[r2SCAN+rVV10] Fe2AlGa3 (C2) (remark: doubtful: the cell and its end members may not have kept one structure): energy of mixing ΔE_mix (reference states: FeAl2 and FeGa2, both in space group Fddd) = -14.42 meV/atom